First-principles data

[r2SCAN meta-GGA] Ca₂Pd₁₂Si₇ in No. 147: distance between the nearest palladium and silicon atoms = 2.43 Å, distance between the nearest calcium and silicon atoms = 3.08 Å